First-principles data

1. Ag(111) on a RhSi(110) substrate: r2SCAN+rVV10 interface separation energy 2.22 J/m2, interfacial work of adhesion (bounded above by 2γ of the metal) 2.22 J/m2, contact angle 38 deg, equilibrium interface separation d_eq 1.86 Å
2. C2/c Y2MoO6(100)/I4/mmm Sr2ZnN2(001): r2SCAN+rVV10 work of separation per unit area 1.32 J/m2, minimum atom–atom distance between film and substrate 2.42 Å, interfacial dipole 2.30 eV
3. P4/mmm TaRu(110) on Pnma AlO2H(100): r2SCAN+rVV10 (remark: this method failed a lab check: work of separation) work of separation per unit area 1.29 J/m2
4. R-3m PdCoO2(01-12)/Fm-3m KBr(100): r2SCAN+rVV10 (remark: this method failed a lab check: work of separation) work of separation per unit area 0.45 J/m2